First-principles data

crystal  space group  theory  calculated energy difference ΔE (absorption onset minus band gap) [eV]  direct optical absorption onset E_onset at 10 μm⁻¹ [eV]  absorption coefficient at 589 nm from direct transitions [per μm]  ideal solar cell efficiency for a 0.5 μm thick absorber with direct absorption only [%]
LiTl2AgS4  I-4  r2SCAN+rVV10 shifted to the HSE06 gap  0.02  2.16  9.5  32.2
Cu2Au2Se7  P-1  r2SCAN+rVV10 shifted to the HSE06 gap  0.37  1.34  41  19.2